Calculated properties

According to r2SCAN, monoclinic Cr<sub>5</sub>Sn (C2/m, #12) has a max. atomic moment of 3.14 Bohr magnetons, a μ_0M_s of 0.00 T and an abs((N_↑ − N_↓)/(N_↑ + N_↓)) at E<sub>F</sub> of 0.00 %.

At the r2SCAN level, ZrPdAs (Pmmn) (remark: metallic, and in good metals electrons carry most of the heat) shows a B/G of 2.55, a longitudinal sound velocity v<sub>L</sub> of 5.20 km s⁻¹, a transverse acoustic velocity of 2.64 km s⁻¹, an average sound velocity of 2.96 km s⁻¹, a Debye temperature (Θ<sub>D</sub>) of 341 K and a theoretical minimum κ<sub>L</sub> of 0.87 W/(m K).

According to PET-OMAD-S (machine-learned potential), tetragonal YIn<sub>2</sub>AlN<sub>4</sub> (I-4, #82) has a B<sub>0</sub> of 139 GPa.

At the r2SCAN+rVV10 with HSE06 band edges level, a S monovacancy in hexagonal ordered WSe<sub>1.5</sub>S<sub>0.5</sub> (P-6m2, #187) (at the chemical potential limit most favorable to the defect) shows a midgap formation energy of 2.39 eV.